Computed values

Calculations on N vacancy in SrCN2 (Pnnm) with the study of a defect in DD-RSH-CAM (with r2SCAN's lattice and size correction) yield a donor level below the CBM (DD-RSH-CAM) of 1.94 eV, a DD-RSH-CAM acceptor ionisation energy of the defect, measured from the valence band edge of 5.55 eV and a deepest defect level from the nearest band edge (DD-RSH-CAM) of 1.94 eV.

With the study of a defect in DD-RSH-CAM (with r2SCAN's lattice and size correction), we obtain for an interstitial H atom (H_i) in AgCu2PS4 (Pmn2_1, orthorhombic) a donor level below the CBM (DD-RSH-CAM) of 1.45 eV, a DD-RSH-CAM acceptor ionisation energy of the defect, measured from the valence band edge of 1.62 eV, a deepest defect level from the nearest band edge (DD-RSH-CAM) of 1.45 eV and a ΔE_form(H_i, q = +1, E_F = E_VBM) from DD-RSH-CAM with a H2(g) reservoir of 0.58 eV.

Calculations on an interstitial S atom (S_i) in CuAu-ordered Ga2AsP with the study of a defect in DD-RSH-CAM (with r2SCAN's lattice and size correction) yield a donor level below the CBM (DD-RSH-CAM) of 1.83 eV and a deepest defect level from the nearest band edge (DD-RSH-CAM) of 0.09 eV.

Calculations on Na on Ca's site in CaLaAgHgO4 (P2/m) with the study of a defect in DD-RSH-CAM (with r2SCAN's lattice and size correction) yield a donor level below the CBM (DD-RSH-CAM) of 4.40 eV, a DD-RSH-CAM acceptor ionisation energy of the defect, measured from the valence band edge of 1.46 eV and a deepest defect level from the nearest band edge (DD-RSH-CAM) of 1.46 eV.